[r2SCAN+rVV10] MnPt3O6 (Cmmm) (remark: not the ground state): conventional cell volume = 226.1 Å³, number of formula units Z = 2, volume per atom = 11.31 Å³
[rVV10] 1T-TiS2: conventional cell volume = 58.56 Å³, number of atoms in the cell = 3
[DFT-LDA] Ba2TiSbS6 (P-3m1, no. 164): conventional cell volume = 232.1 Å³, number of atoms in the cell = 10
[RPBE] argutite (GeO2): conventional cell volume = 60.00 Å³, number of formula units Z = 2
[r²SCAN] YPt2B2C (I4/mmm, no. 139): conventional cell volume (Z = 2) = 154.1 Å³
[r2SCAN+D3] I (Immm, no. 71): conventional cell volume (2 atoms) = 82.62 Å³
[r²SCAN] FeCoB2 (P21/m): conventional cell volume = 62.56 Å³, number of atoms in the cell = 8
[PET-MAD-S 1.6 (machine-learned potential)] AlBN2 (P3m1, no. 156): conventional cell volume = 32.83 Å³, number of formula units Z = 1
[r²SCAN] TlAsTe2 (R3m, no. 160): conventional cell volume (hexagonal axes, Z = 3) = 375.2 Å³, volume per atom = 31.26 Å³
[DFT-LDA] HfO2 (P4_2/nmc, no. 137): conventional cell volume (Z = 2) = 63.56 Å³
[r²SCAN] zinc-blende ZnSe: conventional cell volume (Z = 4) = 181.8 Å³
[r²SCAN] RhPbP (P4/nmm, no. 129): conventional cell volume = 119.8 Å³, number of formula units Z = 2
[r²SCAN] AgCdInF6 (P4_2nm, no. 102): conventional cell volume (Z = 2) = 280.3 Å³
[GGA-PBEsol] Ba6InGaO10 (I-42m): conventional cell volume = 618.7 Å³, number of formula units Z = 2
[HSE] zinc-blende GaAs (F-43m): conventional cell volume (Z = 4) = 183.4 Å³
[r²SCAN] Ni3InAs (Pbcm): conventional cell volume = 273.6 Å³, number of atoms in the cell = 20
[MACE-MPA-0 (machine-learned potential)] SrMo2Si2C (P4/mmm, no. 123): conventional cell volume = 100.8 Å³, number of atoms in the cell = 6, volume per atom = 16.80 Å³
[r2SCAN+rVV10] InGeS3 (C2/m, no. 12): conventional cell volume (20 atoms) = 452.8 Å³, volume per atom = 22.64 Å³
[GGA-PBEsol] Ti3NbCo8Al4 (Pm-3m, no. 221): conventional cell volume (Z = 1) = 194.6 Å³, volume per atom = 12.16 Å³
[MACE-MPA-0 (machine-learned potential)] HfCo6Ge3Si3 (P-6m2, no. 187): conventional cell volume = 164.4 Å³, number of atoms in the cell = 13
[r2SCAN+rVV10] SbPF6 (Pm, no. 6): conventional cell volume (8 atoms) = 129.4 Å³
[GGA-PBE] rock-salt LuS (Fm-3m, no. 225): conventional cell volume = 155.5 Å³, number of formula units Z = 4
[HSE06+D3(BJ)] SiSe2 (I-42d, no. 122): conventional cell volume (Z = 4) = 288.8 Å³
[GGA-PBEsol] Y2AlSi2 (Immm, no. 71): conventional cell volume = 198.3 Å³, number of formula units Z = 2
[GGA-PBEsol] AgNi2AlO4 (I-42m, no. 121): conventional cell volume (Z = 2) = 183.2 Å³
[r2SCAN+D3(BJ)-ATM] CdSiF6 (R-3): conventional cell volume (hexagonal axes) = 288.6 Å³, number of formula units Z = 3
[PET-OMat-S (machine-learned potential)] ZrTi4N5 (I4/m): conventional cell volume (20 atoms) = 203.7 Å³
[r2SCAN+rVV10] K8Ti9Te18 (Cm, no. 8): conventional cell volume (70 atoms) = 2107 Å³
[r²SCAN] ScCu4Au (F-43m, no. 216): conventional cell volume (Z = 4) = 329.5 Å³
[PET-OMat-S (machine-learned potential)] RhCo5 (P-62m, no. 189): conventional cell volume = 68.93 Å³, number of atoms in the cell = 6
[r²SCAN] AgPd2Rh3Se8 (R3m, no. 160): conventional cell volume (hexagonal axes, 42 atoms) = 874.4 Å³
[r²SCAN] ScZrAu (Pnma, no. 62): conventional cell volume = 256.4 Å³, number of atoms in the cell = 12